HSE06 + SOC run on BiSb3S6 in P21/m, holes finished: S at carrier concentration 1e+18 cm⁻³ and T = 600 K = 658 uV/K, S at carrier concentration 1e+19 cm⁻³ and T = 600 K = 459 uV/K, S at carrier concentration 1e+20 cm⁻³ and T = 600 K = 259 uV/K, S at carrier concentration 1e+21 cm⁻³ and T = 600 K = 62 uV/K
r2SCAN + SOC run on cubic CsSnBr3, positive charge carriers (holes) (remark: The undoped crystal's own electrons and holes change the coefficient by 10 μV/K or more up to 10¹⁸ per cm³ at 600 K and up to 10¹⁸ at 900 K, and the second set's often at heavier doping and lower temperature too. Those values hang on the gap, and on giving electrons and holes the same relaxation time. r2SCAN usually makes a gap too narrow. HSE06 gives these bands a gap of 0.34 eV) finished: S at carrier concentration 1e+18 cm⁻³ and T = 600 K = 172 uV/K, S at carrier concentration 1e+19 cm⁻³ and T = 600 K = 88 uV/K
r2SCAN + SOC run on rhombohedral CdSe in R3m, rhombohedral, mobile electrons finished: S at carrier concentration 1e+18 cm⁻³ and T = 600 K = -296 uV/K, S at carrier concentration 1e+19 cm⁻³ and T = 600 K = -127 uV/K
r2SCAN + SOC run on triclinic KH2PO4 in P-1, triclinic, positive charge carriers (holes) (remark: The holes are so heavy that they may hop rather than move in bands, which the calculation assumes) finished: S at carrier concentration 1e+18 cm⁻³ and T = 600 K = 783 uV/K, S at carrier concentration 1e+19 cm⁻³ and T = 600 K = 585 uV/K, S at carrier concentration 1e+20 cm⁻³ and T = 600 K = 386 uV/K, S at carrier concentration 1e+21 cm⁻³ and T = 600 K = 186 uV/K
r2SCAN + SOC run on tetragonal Cs2PtH4 in P4_2/mnm, tetragonal, mobile electrons finished: S at carrier concentration 1e+18 cm⁻³ and T = 600 K = -763 uV/K, S at carrier concentration 1e+19 cm⁻³ and T = 600 K = -565 uV/K, S at carrier concentration 1e+20 cm⁻³ and T = 600 K = -367 uV/K, S at carrier concentration 1e+21 cm⁻³ and T = 600 K = -173 uV/K
r2SCAN + SOC run on rhombohedral TlDyS2 in R-3m, rhombohedral, positive charge carriers (holes) finished: S at carrier concentration 1e+18 cm⁻³ and T = 600 K = 467 uV/K, S at carrier concentration 1e+19 cm⁻³ and T = 600 K = 273 uV/K, S at carrier concentration 1e+20 cm⁻³ and T = 600 K = 109 uV/K
r2SCAN + SOC run on tetragonal Zr3SiO8 in I-42m, tetragonal, positive charge carriers (holes) finished: S at carrier concentration 1e+18 cm⁻³ and T = 600 K = 821 uV/K, S at carrier concentration 1e+19 cm⁻³ and T = 600 K = 622 uV/K, S at carrier concentration 1e+20 cm⁻³ and T = 600 K = 425 uV/K, S at carrier concentration 1e+21 cm⁻³ and T = 600 K = 231 uV/K
HSE06 hybrid DFT run on double perovskite Ba2HoNbO6, positive charge carriers (holes) finished: S at carrier concentration 1e+18 cm⁻³ and T = 600 K = 816 uV/K, S at carrier concentration 1e+19 cm⁻³ and T = 600 K = 618 uV/K, S at carrier concentration 1e+20 cm⁻³ and T = 600 K = 420 uV/K, S at carrier concentration 1e+21 cm⁻³ and T = 600 K = 223 uV/K
r2SCAN + SOC run on gamma-Cu3SbS3, mobile electrons (remark: The undoped crystal's own electrons and holes change the coefficient by 10 μV/K or more up to 10¹⁸ per cm³ at 900 K, and the second set's often at heavier doping and lower temperature too. Those values hang on the gap, and on giving electrons and holes the same relaxation time. r2SCAN usually makes a gap too narrow. HSE06 gives these bands a gap of 1.93 eV) finished: S at carrier concentration 1e+18 cm⁻³ and T = 600 K = -688 uV/K, S at carrier concentration 1e+19 cm⁻³ and T = 600 K = -490 uV/K, S at carrier concentration 1e+20 cm⁻³ and T = 600 K = -294 uV/K, S at carrier concentration 1e+21 cm⁻³ and T = 600 K = -112 uV/K
r2SCAN + SOC run on rhombohedral ordered Sr0.5Ca0.5Te in R-3m, rhombohedral, mobile electrons finished: S at carrier concentration 1e+18 cm⁻³ and T = 600 K = -575 uV/K, S at carrier concentration 1e+19 cm⁻³ and T = 600 K = -378 uV/K, S at carrier concentration 1e+20 cm⁻³ and T = 600 K = -190 uV/K, S at carrier concentration 1e+21 cm⁻³ and T = 600 K = -58 uV/K
r2SCAN + SOC run on SrNi2S4 in P21/m, electrons (remark: The undoped crystal's own electrons and holes change the coefficient by 10 μV/K or more up to 10¹⁸ per cm³ at 600 K and up to 10¹⁹ at 900 K, and the second set's often at heavier doping and lower temperature too. Those values hang on the gap, and on giving electrons and holes the same relaxation time. r2SCAN usually makes a gap too narrow) finished: S at carrier concentration 1e+18 cm⁻³ and T = 600 K = -544 uV/K, S at carrier concentration 1e+19 cm⁻³ and T = 600 K = -396 uV/K, S at carrier concentration 1e+20 cm⁻³ and T = 600 K = -205 uV/K, S at carrier concentration 1e+21 cm⁻³ and T = 600 K = -58 uV/K
HSE06 + SOC run on RhSbS in P213, electrons finished: S at carrier concentration 1e+18 cm⁻³ and T = 600 K = -765 uV/K, S at carrier concentration 1e+19 cm⁻³ and T = 600 K = -566 uV/K, S at carrier concentration 1e+20 cm⁻³ and T = 600 K = -369 uV/K, S at carrier concentration 1e+21 cm⁻³ and T = 600 K = -180 uV/K